{"compound": "CuMgInTe3", "space_group": "Cm", "system": "zinc replacing indium", "method": "r2SCAN+rVV10 with HSE06 band edges", "transition level above valence band (0/-1) [eV]": 0.23, "transition level below conduction band (0/-1) [eV]": 1.19}
{"compound": "Mn6SbO12", "space_group": "R-3", "method": "r2SCAN+U", "mean Bader basin volume (Mn) [Å³]": 8.1, "mean Bader basin volume (Sb) [Å³]": 8.9, "mean Bader basin volume (O) [Å³]": 11.9}
{"compound": "Ca5AgO6", "space_group": "C2/m", "method": "r²SCAN", "mean Bader charge (Ag) [e]": 0.78, "mean Bader charge (Ca) [e]": 1.53, "mean Bader charge (O) [e]": -1.41}
{"compound": "Mg2GaSbN4", "space_group": "Pmn21", "method": "r²SCAN", "remark": "signs depend on the cell's orientation", "piezoelectric stress coefficient (e15) [C/m²]": 0.40, "piezoelectric stress coefficient (e24) [C/m²]": 0.31, "piezoelectric stress coefficient (e31) [C/m²]": 0.47, "piezoelectric stress coefficient (e32) [C/m²]": 0.61, "piezoelectric stress coefficient (e33) [C/m²]": -1.22}
{"compound": "Ti3CoPd2", "space_group": "P4/mmm", "method": "r²SCAN", "states at the Fermi level per eV per atom of its element (Ti 3d)": 1.12, "states at the Fermi level per eV per atom of its element (Co 3d)": 0.26, "states at the Fermi level per eV per atom of its element (Pd 4d)": 0.31}
{"compound": "Bi4Nb10WTcO36", "space_group": "P-1", "method": "r²SCAN", "volume [Å³/atom]": 13}
{"compound": "K3Ag2AuAs2", "space_group": "P2/c", "method": "PBEsol", "volume [Å³/atom]": 27}
{"compound": "TiRhCu4", "space_group": "F-43m", "system": "Hf substituting for Ti, 1 in 4", "method": "r²SCAN", "substitution energy [eV]": -0.6}
{"compound": "NdMnB4(121)", "space_group": "Pbam", "method": "r²SCAN", "surface energy [J/m2]": 2.1}
{"compound": "ordered Sr0.5Ca0.5Ni2F6", "space_group": "C2/m", "system": "+2% biaxial strain in the (001) plane", "method": "CHGNet 0.3.0 (machine-learned potential)", "volume [Å³/atom]": 14}
{"compound": "C7H5Cl2NS", "space_group": "P21/c", "method": "r2SCAN+rVV10", "distance to the next valence band [eV]": 0.00}
{"compound": "Ti2TaNi9", "space_group": "P4/mmm", "method": "r²SCAN", "states at Fermi level with spin-orbit coupling [per eV per atom]": 0.79, "cohesive energy with spin-orbit coupling [eV/atom]": 5.18}
{"compound": "Cr2FeGaN", "space_group": "P4/mmm", "system": "-1.2% biaxial strain in the (001) plane", "method": "rMS-RPBEl", "net moment [μB/atom]": 0.7}
{"compound": "LaGeNO2", "space_group": "Imma", "method": "PBEsol", "bulk modulus [GPa]": 188}
{"compound": "GaB3N3P", "space_group": "R3m", "method": "HSE12s", "computed smallest direct gap [eV]": 2.213, "hole mass (harmonic mean over directions) [m_e]": 0.341}
{"compound": "L21 Fe2VSn", "method": "r²SCAN", "mean linear thermal expansion (1000 K) [ppm/K]": 13.9, "mean linear thermal expansion (1300 K) [ppm/K]": 14.2}
{"compound": "LiRhS2", "space_group": "P-3m1", "method": "WC", "hole mass (harmonic mean over directions) [m_e]": 1.187}
{"compound": "Pd3CuGa", "space_group": "Cmcm", "method": "r²SCAN", "quadrupole coupling size (Ga) [MHz]": 2.77, "highest NQR line (Ga) [MHz]": 1.39}
{"compound": "GaTi8N4", "space_group": "I4/m", "system": "Cr in dilute solid solution", "method": "r²SCAN", "heat of solution of Cr [eV]": 0.24, "heat of solution of Cr at saturation [eV]": 0.24, "change of volume by one atom of Cr [Å³]": 1.2}
{"compound": "C20H12FeN8Pd", "space_group": "P-1", "system": "electrons", "method": "r2SCAN + SOC", "remark": "The undoped crystal's own electrons and holes change the coefficient by 10 μV/K or more up to 10¹⁸ per cm³ at 900 K, and the second set's often at heavier doping and lower temperature too. Those values hang on the gap, and on giving electrons and holes the same relaxation time. r2SCAN usually makes a gap too narrow; The electrons are so heavy that they may hop rather than move in bands, which the calculation assumes", "Seebeck coefficient at 300 K (doping 1e+18 per cm³) [μV/K]": -744, "Seebeck coefficient at 300 K (doping 1e+19 per cm³) [μV/K]": -545, "Seebeck coefficient at 300 K (doping 1e+20 per cm³) [μV/K]": -345, "Seebeck coefficient at 300 K (doping 1e+21 per cm³) [μV/K]": -130}
{"compound": "La4SnSeS2", "space_group": "P2/m", "method": "r2SCAN+rVV10", "energy of formation [eV/atom]": -2.0}
{"compound": "Ruddlesden–Popper Sr3Ti2O7", "experiment": "band gap 3.2 eV (layered perovskite)", "method": "HSE06", "computed least direct gap [eV]": 3.73, "computed band gap with spin-orbit coupling [eV]": 3.43}
{"compound": "MgPtZnIn", "space_group": "F-43m", "method": "HSE06", "remark": "doubtful: the cell is unstable against strain in DFT", "elastic constant C11 [GPa]": 90.14, "elastic constant C12 [GPa]": 105.8, "elastic constant C44 [GPa]": 60.74}
{"compound": "cubic Y2O3", "space_group": "Ia-3", "system": "defect pair of hafnium replacing yttrium and hydrogen in an interstitial position", "method": "HSE06", "net spin moment (charge +2) [μB]": 0, "net spin moment (charge 0) [μB]": 0, "net spin moment (charge -1) [μB]": 1}
{"compound": "CsLiVCl6", "space_group": "P312", "method": "r2SCAN+U+rVV10", "nearest neighbours (V–Cl) [Å]": 2.32, "nearest neighbours (Li–Cl) [Å]": 2.50, "nearest neighbours (Cs–Cl) [Å]": 3.41}
{"compound": "Pt2Cu3", "space_group": "Pm", "system": "neutral antisite platinum on the copper sublattice (site 1 of 6), 30-atom cell", "method": "vdW-DF-cx", "density of states within about 0.4 eV of the Fermi level [states/eV per atom]": 0.617}
{"compound": "C19H15NO3S", "space_group": "P-1", "method": "r2SCAN+rVV10", "electron mass (along [110]) [m_e]": 2.0, "electron mass (at 3° from [1−10]) [m_e]": 22}
{"compound": "K2Li2UTe4", "space_group": "C2/m", "method": "r2SCAN+rVV10 shifted to the HSE06 gap", "computed onset above band gap [eV]": 0.19, "onset of direct absorption at 10 per μm [eV]": 2.73, "direct absorption at 589 nm [per μm]": 1.2, "efficiency of an ideal solar cell 0.5 μm thick by direct absorption [%]": 16.6}
{"compound": "LaNi2In", "space_group": "R-3m", "method": "optB88-vdW", "volume [Å³/atom]": 20}
{"compound": "BaMg2Bi2", "space_group": "P-3m1", "system": "aluminum replacing magnesium", "method": "r2SCAN+rVV10 with HSE06 band edges", "transition level above valence band (+1/0) [eV]": 1.12, "transition level below conduction band (+1/0) [eV]": 0.00}
{"compound": "Zr2CN4", "space_group": "P-3m1", "method": "SCAN+rVV10", "energy of formation [eV/atom]": -1.4}
{"compound": "SrRuAsO6", "space_group": "P-31m", "system": "disordered solid solution", "method": "r²SCAN", "volume [Å³/atom]": 13}